DFT results

Task: estimate the PBEsol result for MnAgK₂F₆ (space group Fm3̄m, no. 225).
Answer: conventional cell volume (40 atoms) 613.1 Å³

Q: What does r2SCAN give for Fe2CoB (space group Pnma)?
A: The unit-cell volume is 155.8 Å³, the number of atoms in the cell is 16 and the volume per atom is 9.740 Å³.

Q: What does HISS give for WC-type VC?
A: The conventional cell volume (Z = 1) is 17.97 Å³.

Task: estimate the r²SCAN+rVV10 result for Ca2LaIr (space group Amm2).
Answer: unit-cell volume (8 atoms) 263.0 Å³ and volume per atom 32.88 Å³